Cs8(NO2)(N3)7 (Pmm2) / r²SCAN / cell volume V (32 atoms) 690.9 Å³
MnFe₄Pd₂Ni₃ (P4mm) / PET-OMat-S (machine-learned potential) / cell volume V 123.5 Å³ / number of formula units Z 1
monazite europium(III) phosphate / optB88-vdW / cell volume V 291.1 Å³ / number of atoms in the cell 24
NiFe₈Pt₃ (P2/m) / GGA-PBEsol / cell volume V (Z = 1) 147.7 Å³
Y4Au3Zn (P4/mmm) / r2SCAN+SOC / cell volume V 182.4 Å³ / number of formula units Z 1
LaYLiAl (P4mm) / PET-OMat-S (machine-learned potential) / cell volume V 106.1 Å³ / number of atoms in the cell 4
CsGdHgSe₃ (Cmcm) / GGA-PBEsol / cell volume V 739.9 Å³ / number of formula units Z 4
copper gallium selenide (P3m1) / optB88-vdW / cell volume V (4 atoms) 91.83 Å³
ScZr₂N₃I₂ (R3m) / r2SCAN+rVV10 / cell volume V (hexagonal axes) 456.5 Å³ / number of formula units Z 3
RhPtAl4 (P4/mmm) / r²SCAN / cell volume V (Z = 1) 100.9 Å³
La₆AsS₅ (C2/m) / GGA-PBEsol / cell volume V 603.4 Å³ / number of atoms in the cell 24
PbB₂ZrO₆ (R-3) / SevenNet-l3i5 (machine-learned potential) / cell volume V (hexagonal axes, 30 atoms) 384.0 Å³